Computed values

TaFe₄Ni [F-43m, No. 216]; r²SCAN with spin–orbit coupling; orbital moments (spins along a, Ta): -0.049 μB; orbital moments (spins along a, Fe): 0.054 μB; orbital moments (spins along a, Ni): 0.091 μB